First-principles data

[r2SCAN+U] FeLiSiO4 (Pc): site magnetic moment (max.) = 3.82 Bohr magnetons, μ_0M_s = 0.00 T, FM stabilisation energy against the most favourable competing order = -4 meV per magnetic atom
[GFN1-xTB (tight binding)] AlGaP2 (P3m1), biaxially strained by -1% in the (0001) plane: cell volume per atom = 21.6 A^3/atom